DFT results

BaRhGa2 in Cmcm, No. 63 by r²SCAN => electrons per atom (filled shells, Ga 4p) 2.3, band centre from the Fermi level (filled shells, Ga 4p) -2.80 eV